With r2SCAN, we obtain for Rb<sub>2</sub>KIF<sub>6</sub> (P-1, #2) an E<sub>g</sub> (r2SCAN, no SOC) of 3.73 eV.
Calculations on CdI2-type MgI2 (P-3m1) with HSE06 yield a calculated minimum direct band gap of 4.81 eV.
Calculations on the (100) surface of Mg4W2O9 (C2/c) (ending in Mg2O over 2 O and W2O2, from the bulk band edges) with HSE06 yield a valence band maximum below the vacuum level of 3.13 eV.
With r2SCAN, we obtain for MgCoNi (Imma, #74) a free-carrier plasma energy without interband screening of 5.66 eV, a smallest principal Drude plasma energy ħω_p of 5.06 eV, an energy of the lowest-lying plasmon of 11.96 eV, a localized surface plasmon resonance quality factor −ε<sub>1</sub>/ε<sub>2</sub> at 633 nm of 0.59, an α<sub>s</sub> (opaque sample) of 32 % and a light transmittance τ<sub>v</sub> of a 10 nm layer of 25 %.